A15 Mo3Pt (space group Pm-3n) was studied in GAM, where its conventional cell volume equals 125.2 Å³ and its number of atoms in the cell equals 8.
mercuric sulfide (space group Pm-3m) was studied in r²SCAN, where its unit cell volume equals 40.84 Å³ and its number of atoms in the cell equals 2.